When La4RuAu (C2/c) is calculated with r2SCAN, the bulk modulus K is 40 GPa.
We ran r2SCAN+rVV10 on Fm-3m Pd(100) on I-42m Cu2CdGeTe4(001) and found that its smallest cross-interface atomic separation is 2.54 Å and its interfacial dipole is 0.503 eV.
We ran r2SCANh on chalcopyrite BeSiAs2 and found that its atomic volume is 18.8 Å³ per atom.
We ran r2SCAN+rVV10 on Ba3 O1 Sb1 (Pm-3m, #221) and found that its distance between the nearest barium and oxygen atoms is 2.69 Å and its distance between the nearest barium and antimony atoms is 3.80 Å.
When Lu2MnCo2 (Immm) is calculated with PBEsol, the density ρ is 10.82 g/cm^3, the nearest-neighbor distance averaged over all atoms is 2.525 Å, the lattice parameter a is 3.842 Å, the lattice constant b is 5.084 Å, the c-axis lattice parameter is 8.212 Å and the mean distance d_avg of the 15 nearest atoms from the Lu site is 3.037 Å.
When Ga1 Ni2 S2 Se1 (P1, #1) is calculated with r2SCAN, the average phonon wavenumber is 205 1/cm, the Debye temperature from the mean lattice vibrational frequency is 392 K, the widest gap in the phonon density of states is 51 1/cm, the zero-point energy is 38.0 meV/atom and the constant-volume specific heat capacity at 298 K is 0.411 J/g·K.
We ran r2SCAN on SrCu2Zn2 (I4/mmm) and found that its hyperbolic spectral bandwidth Δ(ħω) is 0.00 eV and its average interband ε₂ between 800 and 2500 nm is 36.
When a Nb atom occupying a Cd lattice site in zinc-blende CdTe (x_Nb = 12.5%) is calculated with WC, the total magnetization of the cell is 2.926 Bohr magnetons and the highest spin moment of any atom is 1.631 Bohr magnetons.
We ran HSE06 on a complex of a La atom occupying a Hf lattice site and a Si atom occupying a Hf lattice site in ordered Hf0.5Zr0.5O2 (Pc, #7) (ordered alloy) (remark: La_Hf–Si_Hf(-1) can rearrange into a lower defect) and found that its (0/-) thermodynamic transition level above the valence band edge is 1.13 eV and its (0/-) thermodynamic transition level below the conduction band edge is 4.45 eV.
We ran r2SCAN on Fe2 S4 V1 (Pm, #6) and found that its average bond length from V to its 8 closest atoms is 2.477 Å and its average bond length from Fe to its 8 closest atoms is 2.411 Å.
We ran r2SCAN+rVV10 on Br5 I2 Pb2 Rb3 (I4/mmm, #139) and found that its in-plane (ab) hole effective mass is 0.24 mₑ.
When interstitial H in Al2GeO4F2 (Pnma) is calculated with r2SCAN with HSE06 band edges, the (+/-) thermodynamic transition level above the valence band edge is 4.92 eV and the (+/-) thermodynamic transition level below the conduction band edge is 1.55 eV.